Calculated properties

hybrid DFT (HSE06) gives Rb2TlNi2F7 (I4/mmm, No. 139) a calculated E_g (direct) of 5.04 eV and a calculated E_g^SOC of 5.01 eV. DFT (r2SCAN) predicts that CrCo5As (P4/mmm, No. 123) has a 11 component of the elastic stiffness tensor in Voigt notation of 246 GPa, a 12 component of the elastic stiffness tensor in Voigt notation of 99.1 GPa, a 13 component of the elastic stiffness tensor in Voigt notation of 128 GPa, a 33 component of the elastic stiffness tensor in Voigt notation of 207 GPa, a 44 component of the elastic stiffness tensor in Voigt notation of 118 GPa and a 66 component of the elastic stiffness tensor in Voigt notation of 102 GPa. r2SCAN+rVV10 gives Ca2InGaTe5 (Cmc2_1, No. 36) an energy offset between the first and second valence bands of 0.00 eV. MACE-MPA-0 (machine-learned potential) gives fluorite-type PtIn2 (under uniaxial strain of +2.25% in the [110] direction, other dimensions fixed) a lowest optical-branch frequency at the BZ center (negative for an imaginary mode) of 114.3 1/cm.